First-principles data

Compound & Symmetry & Functional & Result \\
\hline
K3Na3PbCl8 & R-3m, No. 166 & r2SCAN+rVV10 & in-plane (ab) hole effective mass 2.6 m₀; hole mass parallel to the c-axis 9.2 m₀ \\
Ca2MgSn3Te6 & C2/m, No. 12 & r2SCAN+rVV10 & hole mass along the b-axis 0.26 m₀; valence-band hole effective mass at an angle of 4° to c 0.29 m₀; effective mass of holes at 4° to the bc-plane normal 0.34 m₀ \\
FrTi2Cl7 & P2_1/m, No. 11 & r2SCAN+U+rVV10 & hole mass along the b-axis 47 m₀ \\
Sr2CuUS5 & Cmc2_1, No. 36 & r²SCAN & hole effective mass along the a axis 1.0 m₀; hole mass parallel to the c-axis 1.1 m₀ \\